[HSE06] T2-MgAl2C2 (P-3m1), Si on Al's site: transition level above valence band (+1/0) = 2.48 eV, transition level below conduction band (+1/0) = 0.01 eV
[r²SCAN+rVV10] CeNpAsO (P2_1, monoclinic): electrons per atom (filled shells, O 2p) = 4.6, band centre from the Fermi level (filled shells, O 2p) = -5.59 eV
[r2SCAN] Y2Sc3Pd4Si6 (Immm): electrons per atom (filled shells, Si 3p) = 3.1, band centre from the Fermi level (filled shells, Si 3p) = -3.23 eV
[r²SCAN with HSE06 band edges] chalcopyrite AgAlSe2, antisite selenium on the aluminum sublattice (Se_Al): unpaired electrons (charge +1) = 0.00, unpaired electrons (charge 0) = 1, unpaired electrons (charge -1) = 0.00, unpaired electrons (charge -2) = 1, unpaired electrons (charge -3) = 0.00
[HSE06] MgPbSnTe3 (P3m1, trigonal), -1.5% uniaxial strain along [0001]: theoretical smallest direct gap = 0.876 eV, energy relative to the unstrained cell = 1.050 meV/atom, uniaxial stress, positive in tension = -0.710 GPa
[r²SCAN+rVV10] C10H10Br4MnN2 (C2/c, monoclinic): gap slope with pressure = -8.0 meV/GPa, theoretical gap slope with log volume = 0.18 eV, theoretical least direct gap slope with log volume = 0.30 eV, log moment slope with log volume = 0.04, hydrostatic bulk modulus = 21.9 GPa
[r2SCAN] LuIn2Sn (P4/mmm): reflectance (450 nm) = 71 %, reflectance (550 nm) = 71 %, reflectance (633 nm) = 70 %, reflectance (650 nm) = 70 %
[r²SCAN+rVV10 with HSE06 band edges] KLuS2 (0001)/CuInS2 (101) heterojunction: valence offset (film less substrate) = 1.13 eV, conduction offset (film less substrate) = 3.23 eV